Computed values

BeCdSi2P4 (space group I-4) was studied in vdW-DF3-opt1, where its cell volume V equals 301.2 Å³ and its number of formula units Z equals 2.
Within r2SCAN, Be2Pb3S3Se2 (space group R-3m) is found to have a cell volume V (hexagonal axes) of 643.0 Å³, a number of atoms in the cell of 30 and a volume per atom of 21.43 Å³.